Simulation summary

## tetragonal Ir2SrSi2 (#139)
OFR2 results
unit cell volume (Z = 2): 176.3 Å³

## cubic Cu3GeN (#221)
PET-OMat-S (machine-learned potential) results
unit cell volume (5 atoms): 63.30 Å³

## trigonal Pt3TiS6Te2 (#156)
rVV10 results
unit cell volume: 256.4 Å³
number of formula units Z: 1

## monoclinic Zn2RuLa4 (#12)
GGA-PBEsol results
unit cell volume: 346.2 Å³
number of formula units Z: 2